Na2MnGe2S6 (space group Cc) | r²SCAN | formation energy: -0.87 eV atom⁻¹
CuIn3P2Te2 (space group P-4m2), 600 K | r2SCAN+rVV10 | frequency ω at which the normalized cumulative κL of 100 nm grains reaches 50%: 51 1/cm | frequency ω at which the normalized cumulative κL of 100 nm grains reaches 90%: 96 1/cm
K3Au3Sb2 (space group R-3m), Sb monovacancy | HSE | (+1/0) CTL above the VBM: 1.38 eV | (+1/0) CTL below the CBM: 0.01 eV
TaO2 (space group I4_1/a) | r²SCAN | slope of Eg versus pressure: -1.9 meV/GPa | computed band gap volume deformation potential: 0.48 eV | computed dE_g^dir/d ln V: 2.02 eV | bulk modulus B: 252 GPa